## C3H4BrN3O3Pb (space group Pna21)
r2SCAN+rVV10 results
elastic constant C44: 7.9 GPa
elastic constant C55: 21.3 GPa
elastic constant C66: 14.1 GPa

## defect chalcopyrite Ga2MnS4
r2SCAN and HSE06 results
elastic constant C16: -2.4 GPa

## C16H20AuN4NaO4S6 (space group P-1)
r2SCAN+rVV10 results
elastic constant C11: 17.9 GPa
elastic constant C12: 9.3 GPa
elastic constant C13: 9.3 GPa
elastic constant C22: 37.9 GPa
elastic constant C23: 9.3 GPa
elastic constant C33: 20.1 GPa

## AuPt2Mg8 (space group C2/m)
r2SCAN results
elastic constant C11: 76.0 GPa
elastic constant C12: 47.7 GPa
elastic constant C13: 38.7 GPa
elastic constant C22: 121 GPa
elastic constant C23: 64.7 GPa
elastic constant C33: 105 GPa

## Ga4PtIrY2 (space group Amm2)
r2SCAN results
elastic constant C44: 39.1 GPa
elastic constant C55: 60.2 GPa
elastic constant C66: 84.8 GPa

## Fe3F8·2H2O (space group P-1)
r2SCAN+U results
elastic constant C24: 4.5 GPa
elastic constant C25: 4.5 GPa
elastic constant C26: -9.5 GPa
elastic constant C34: 1.5 GPa
elastic constant C35: 1.3 GPa
elastic constant C36: -18.2 GPa